ZrNi5 (P6/mmm) by DFT (r2SCAN) → saturation magnetisation μ_0M_s 0.24 T, P(E_F) -49 %
monoclinic HfO2, defect pair of Sc on the Hf site and an interstitial F atom by hybrid DFT (HSE06) (remark: Sc_Hf–F_i(0) can rearrange into a lower defect; the host may rearrange around Sc_Hf–F_i(0); Sc_Hf–F_i can rearrange into a lower defect; the host may rearrange around F_i(0); F_i can rearrange into a lower defect) → association energy (Sc_Hf⁰ + F_i⁰ → (Sc_Hf–F_i)⁰, > 0 is attractive) 0.92 eV
a-Al-Nb-Hf-O (cation ratio Al:Nb:Hf = 44:29:27) by r2SCAN+rVV10 (remark: a learned potential made the glass) → ρ 5.536 g/cc, modulus of elasticity 123.267 GPa, mean cation coordination number 5.468, average bond length d_avg 1.958 angstrom, energy of formation -3.222 eV atom⁻¹
BaNi2Ge2 (I4/mmm) by DFT (r2SCAN) → ε″ (interband, 3 eV) 8.1, ε″ (interband, 5 eV) 7.2